Simulation summary

With DFT-r2SCAN, we obtain for AgNSc2Zr (P4/mmm) an elastic modulus c11 of 220 GPa, an elastic modulus c12 of 83.2 GPa, an elastic modulus c13 of 67.8 GPa, an elastic modulus c33 of 281 GPa, an elastic modulus c44 of 76.8 GPa and an elastic modulus c66 of 66.7 GPa. With DFT-r2SCAN, we obtain for IrLa3Mg (P-1) an elastic modulus c24 of 0.5 GPa, an elastic modulus c25 of 5.2 GPa, an elastic modulus c26 of 11.2 GPa, an elastic modulus c34 of -0.4 GPa, an elastic modulus c35 of 8.8 GPa and an elastic modulus c36 of 7.3 GPa.